First-principles data

| Formula | Symmetry | Method | Electronic density of states at the Fermi level N(E_F) [per eV per atom] |
|---|---|---|---|
| Ca3Tl5 intermetallic | Cmcm, #63 | r2SCAN | 0.40 |